Simulation summary

According to DFT (PBEsol), Pb2SnS2Se (P-3m1) has a density of 7.232 g/cc, a mean nearest-neighbour distance of 2.936 Å, an a of 4.182 Å, a c-axis length of 10.25 Å and a ⟨d⟩ from the Sn site to its 6 NNs of 2.892 Å. At the r2SCAN meta-GGA level, AlIr₄RhY₂B₂ (P4/mbm, tetragonal) shows a density of 12.86 g/cc, a decomposition energy (negative if stable) of 24 meV per atom, an E_coh per atom of 6.71 eV/atom and a DOS at the Fermi level of 0.19 per eV per atom. At the r2SCAN meta-GGA level, SnOsSc₂ (P4/mmm, tetragonal) shows a density of 8.32 g/cc, a decomposition energy (negative if stable) of 37 meV per atom, an E_coh per atom of 5.44 eV/atom and a DOS at the Fermi level of 0.24 per eV per atom. According to r2SCAN+rVV10, Rb2BaHgSb2 (Pmc21) has a density of 5.44 g/cc, a decomposition energy (negative if stable) of 14 meV per atom and an E_coh per atom of 2.44 eV/atom. At the r2SCAN meta-GGA level, GaRu₂Sc₆ (Immm, orthorhombic) shows a density of 4.89 g/cc, a decomposition energy (negative if stable) of 45 meV per atom, an E_coh per atom of 4.86 eV/atom and a DOS at the Fermi level of 0.76 per eV per atom. At the DFT (PBE) level, Ga₇ZnZr₂ (P4mm, tetragonal) (non-spin-polarized) shows a density of 6.80 g/cc, an E_coh per atom of 3.55 eV/atom and a DOS at the Fermi level of 0.33 per eV per atom. According to r2SCAN+U+rVV10, MnLiO₂ (Cm, monoclinic) has a density of 4.21 g/cc and a decomposition energy (negative if stable) of 32 meV per atom. Experiment gives MnLiO2 (orthorhombic, Pmmn) a density of 4.2 g/cm³. At the r2SCAN meta-GGA level, rhombohedral NbKO₃ (R3m, rhombohedral) shows a density of 4.60 g/cc and an E_coh per atom of 5.92 eV/atom. As measured, NbKO3 (Amm2) has a density of 4.59 g/cm³ (298 K). At the r2SCAN meta-GGA level, Ga₄CuMn (P4₂/mmc, tetragonal) shows a density of 7.06 g/cc, a decomposition energy (negative if stable) of 17 meV per atom, an E_coh per atom of 3.20 eV/atom and a DOS at the Fermi level of 0.26 per eV per atom. At the r2SCAN meta-GGA level, zinc-blende CdSe (F-43m, cubic) shows a density of 5.51 g/cc, a decomposition energy (negative if stable) of -415 meV per atom and an E_coh per atom of 2.56 eV/atom. Experimentally, CdSe (F-43m) has a density of 5.655 g/cm³ (zincblende, 300 K). Experimentally, CdSe (P63mc) has a cohesive energy of 484 kJ/mol (heats of formation). According to r2SCAN+U+rVV10, VO (Amm2, orthorhombic) has a density of 5.58 g/cc and a decomposition energy (negative if stable) of 34 meV per atom. When VO (Fm-3m) is measured, the density is 5.758 g/cm³. According to r2SCAN+rVV10, cubic AuCsCl₃ has a density of 5.44 g/cc, a decomposition energy (negative if stable) of 45 meV per atom, an E_coh per atom of 2.98 eV/atom and a DOS at the Fermi level of 0.18 per eV per atom. According to r2SCAN meta-GGA, CoTi₃B₂ (P3m1, trigonal) has a density of 5.13 g/cc, an E_coh per atom of 5.69 eV/atom and a DOS at the Fermi level of 0.604 per eV per atom. At the DFT (PBE) level, CrSCl (I4₁md, tetragonal) shows a density of 3.24 g/cc, a decomposition energy (negative if stable) of 36 meV per atom and an E_coh per atom of 3.77 eV/atom. At the r2SCAN+rVV10 level, HfBiKS₄ (Pmm2, orthorhombic) shows a density of 4.63 g/cc, a decomposition energy (negative if stable) of 18 meV per atom and an E_coh per atom of 4.51 eV/atom. According to r2SCAN+rVV10, Gd₂C (R-3m, rhombohedral) has a density of 7.82 g/cc, a decomposition energy (negative if stable) of -106 meV per atom, an E_coh per atom of 5.78 eV/atom and a DOS at the Fermi level of 0.37 per eV per atom. According to r2SCAN meta-GGA, K2O2 (Cmce) has a density of 2.44 g/cc, a decomposition energy (negative if stable) of -91 meV per atom and an E_coh per atom of 3.03 eV/atom. Experimentally, it has a density of 2.4 g/cm³. At the r2SCAN meta-GGA level, AuScSi (P6₃mc, hexagonal) shows a density of 8.40 g/cc, an E_coh per atom of 4.84 eV/atom and a DOS at the Fermi level of 0.15 per eV per atom. According to r2SCAN+rVV10, Pd₂KP₂ (P4/mmm, tetragonal) (non-spin-polarized) has a density of 5.97 g/cc, an E_coh per atom of 3.88 eV/atom and a DOS at the Fermi level of 0.567 per eV per atom. According to r2SCAN meta-GGA, Rh₆CeSi₄ (P-6m2, hexagonal) has a density of 9.05 g/cc, a decomposition energy (negative if stable) of -44 meV per atom, an E_coh per atom of 6.06 eV/atom and a DOS at the Fermi level of 0.37 per eV per atom. According to DFT (PBE), TiFe6Co3 (Cmmm) has a density of 7.86 g/cc, a decomposition energy (negative if stable) of 27 meV per atom, an E_coh per atom of 5.09 eV/atom and a DOS at the Fermi level of 0.49 per eV per atom. According to r2SCAN+rVV10, Cd₂RaAs₂ (P-3m1, trigonal) has a density of 7.04 g/cc and an E_coh per atom of 2.83 eV/atom. At the PBE+D3(BJ) level, rhombohedral MoS₂ shows a density of 5.160 g/cc, a mean nearest-neighbour distance of 2.399 Å, an a of 3.152 Å, a c-axis length of 17.96 Å and a ⟨d⟩ from the Mo site to its 6 NNs of 2.399 Å. Experiment gives it a density of 5.0098 g/cm³ (3R, single crystal) and a = 3.164 Å (3R). According to r2SCAN meta-GGA, Ta₅Ge₃C (P6₃/mcm, hexagonal) has a density of 13.87 g/cc, a decomposition energy (negative if stable) of 4 meV per atom, an E_coh per atom of 6.99 eV/atom and a DOS at the Fermi level of 0.30 per eV per atom. According to r2SCAN+D3, NaNH₂ (Amm2, orthorhombic) has a density of 1.85 g/cc and a decomposition energy (negative if stable) of 40 meV per atom. In experiments on NaNH2 (orthorhombic, Fddd), the density is 1.39 g/cm³. At the r2SCAN+D4 level, P2BrCl7 (Cm) shows a density of 2.13 g/cc. At the r2SCAN meta-GGA level, HfGa2 (Imma) shows a density of 10.34 g/cc, a decomposition energy (negative if stable) of 6 meV per atom, an E_coh per atom of 4.51 eV/atom and a DOS at the Fermi level of 0.18 per eV per atom. At the r2SCAN+U level, Cs2CuFeF6 (I4/mmm) shows a density of 4.84 g/cc. At the r2SCAN meta-GGA level, PtEu₂SbCl (R3m, rhombohedral) shows a density of 8.00 g/cc, a decomposition energy (negative if stable) of 81 meV per atom, an E_coh per atom of 4.35 eV/atom and a DOS at the Fermi level of 0.37 per eV per atom. At the r2SCAN+rVV10 level, VHfBr₆ (P-31m, trigonal) shows a density of 4.94 g/cc, a decomposition energy (negative if stable) of 4 meV per atom and an E_coh per atom of 4.02 eV/atom. At the r2SCAN meta-GGA level, Bi₂Ge₃O₉ (P6₃/m, hexagonal) shows a density of 6.16 g/cc, a decomposition energy (negative if stable) of 21 meV per atom and an E_coh per atom of 4.63 eV/atom. According to DFT (PBE), Ca₅SbAs₂ (I4/mcm, tetragonal) has a density of 3.46 g/cc, a decomposition energy (negative if stable) of -9 meV per atom and an E_coh per atom of 3.36 eV/atom.